Computed values

At the r2SCAN meta-GGA level, V$_2$O$_5$ in C2/m shows an electron Frohlich coupling of 2.75, an electron polaron binding of 259 meV, a hole Frohlich coupling of 3.34, a hole polaron binding of 326 meV and a mean longitudinal polar phonon of 92 meV.
At the r2SCAN+rVV10 and r2SCAN level, Ba$_2$OTe in P4/nmm shows an electron Frohlich coupling of 1.98, an electron polaron binding of 58 meV, an electron polaron mass of 0.58 m_e, a hole Frohlich coupling of 3.85, a hole polaron binding of 117 meV and a mean longitudinal polar phonon of 29 meV.
At the r2SCAN meta-GGA level, Y$_2$MgPtO$_6$ in P2$_1$/c shows an electron Frohlich coupling of 3.82, an electron polaron binding of 238 meV, an electron polaron mass of 6.9 m_e and a mean longitudinal polar phonon of 59 meV.
According to r2SCAN meta-GGA, Sr$_2$Nb$_2$O$_7$ in C2/m has an electron Frohlich coupling of 7.14, a hole Frohlich coupling of 5.67 and a mean longitudinal polar phonon of 55 meV.
According to r2SCAN+rVV10 and r2SCAN, ordered CdTe$_{0.75}$Se$_{0.25}$ in Pmm2 has an electron Frohlich coupling of 0.307, an electron polaron binding of 6.7 meV, an electron polaron mass of 0.094 m_e, a hole Frohlich coupling of 0.686, a hole polaron binding of 15 meV and a mean longitudinal polar phonon of 22 meV.
According to r2SCAN meta-GGA, Ca$_2$PbO$_4$ in Pbam has an electron Frohlich coupling of 1.56, an electron polaron binding of 96 meV, an electron polaron mass of 0.54 m_e, a hole Frohlich coupling of 3.72, a hole polaron binding of 241 meV and a hole polaron mass of 6.6 m_e.
According to r2SCAN meta-GGA, monoclinic ScOF in P21/c has an electron Frohlich coupling of 4.81, an electron polaron binding of 404 meV, a hole Frohlich coupling of 4.44, a hole polaron binding of 368 meV and a mean longitudinal polar phonon of 78 meV.
According to r2SCAN meta-GGA, Bi2CuSbO6 in P21/c has an electron Frohlich coupling of 3.06, an electron polaron binding of 123 meV, an electron polaron mass of 1.8 m_e and a mean longitudinal polar phonon of 38 meV.
According to r2SCAN+rVV10 and r2SCAN, AgZnGaTe3 in Cm has an electron Frohlich coupling of 0.149, an electron polaron binding of 3.6 meV, an electron polaron mass of 0.092 m_e, a hole Frohlich coupling of 0.483, a hole polaron binding of 12 meV and a mean longitudinal polar phonon of 24 meV.
At the r2SCAN+rVV10 and r2SCAN level, hydrohalite (NaCl·2H$_2$O) shows an electron Frohlich coupling of 3.04, an electron polaron binding of 141 meV, an electron polaron mass of 0.90 m_e, a hole Frohlich coupling of 15.4 and a mean longitudinal polar phonon of 45 meV.
At the r2SCAN meta-GGA level, BaV$_2$SiO$_8$ in P-3 shows an electron Frohlich coupling of 6.27 and a mean longitudinal polar phonon of 64 meV.
At the r2SCAN+rVV10 and r2SCAN level, Ba$_2$Ca$_2$Bi$_2$S in I4/mmm shows an electron Frohlich coupling of 0.952, an electron polaron binding of 16 meV, an electron polaron mass of 0.27 m_e and a mean longitudinal polar phonon of 16 meV.
According to r2SCAN meta-GGA, Be2SeS in P-4m2 has an electron Frohlich coupling of 0.419, an electron polaron binding of 32 meV, an electron polaron mass of 0.37 m_e, a hole Frohlich coupling of 0.575, a hole polaron binding of 45 meV and a hole polaron mass of 0.62 m_e.
According to r2SCAN meta-GGA, Sr$_7$H$_{12}$Br$_2$ in P-6 has an electron Frohlich coupling of 3.78, an electron polaron binding of 335 meV, a hole Frohlich coupling of 4.28, a hole polaron binding of 380 meV and a mean longitudinal polar phonon of 84 meV.
According to r2SCAN meta-GGA, Ho$_2$Ge$_2$O$_7$ pyrogermanate has an electron Frohlich coupling of 1.95, an electron polaron binding of 124 meV, an electron polaron mass of 0.64 m_e and a mean longitudinal polar phonon of 62 meV.
At the r2SCAN+rVV10 and r2SCAN level, hexagonal ZnIn$_2$S$_4$ in P-3m1 shows an electron Frohlich coupling of 0.671, an electron polaron binding of 22 meV and an electron polaron mass of 0.25 m_e.
According to r2SCAN meta-GGA, Li$_8$PbO$_6$ in R-3 has an electron Frohlich coupling of 2.56, an electron polaron binding of 190 meV, an electron polaron mass of 1.2 m_e, a hole Frohlich coupling of 5.77 and a mean longitudinal polar phonon of 72 meV.
According to r2SCAN meta-GGA, PbBiO(PO$_4$) in P-1 has an electron Frohlich coupling of 3.17, an electron polaron binding of 153 meV, an electron polaron mass of 1.6 m_e, a hole Frohlich coupling of 5.90 and a mean longitudinal polar phonon of 46 meV.
According to r2SCAN meta-GGA, Ba$_2$CuO$_2$Cl in R-3m has an electron Frohlich coupling of 3.91, an electron polaron binding of 134 meV, an electron polaron mass of 3.4 m_e and a mean longitudinal polar phonon of 32 meV.
At the r2SCAN+rVV10 and r2SCAN level, Hg2CdS3 in Cmc21 shows an electron Frohlich coupling of 0.334, an electron polaron binding of 9.0 meV, an electron polaron mass of 0.060 m_e, a hole Frohlich coupling of 1.09, a hole polaron binding of 30 meV and a mean longitudinal polar phonon of 27 meV.
At the r2SCAN meta-GGA level, Sr$_3$Ga$_2$O$_6$ in I4/mmm shows an electron Frohlich coupling of 1.94, an electron polaron binding of 118 meV, an electron polaron mass of 0.58 m_e and a mean longitudinal polar phonon of 60 meV.
At the r2SCAN+rVV10 and r2SCAN level, Na$_4$HgP$_2$ in R-3m shows an electron Frohlich coupling of 1.55, an electron polaron binding of 47 meV, a hole Frohlich coupling of 1.97, a hole polaron binding of 59 meV and a mean longitudinal polar phonon of 29 meV.
According to r2SCAN meta-GGA, BaVO$_3$Cl in Pnma has an electron Frohlich coupling of 5.76, a hole Frohlich coupling of 6.98 and a mean longitudinal polar phonon of 48 meV.
According to r2SCAN+rVV10 and r2SCAN, Al$_5$Sb$_3$Se$_3$ in Pmm2 has an electron Frohlich coupling of 0.341, an electron polaron binding of 12 meV, an electron polaron mass of 0.28 m_e, a hole Frohlich coupling of 0.441, a hole polaron binding of 16 meV and a hole polaron mass of 0.37 m_e.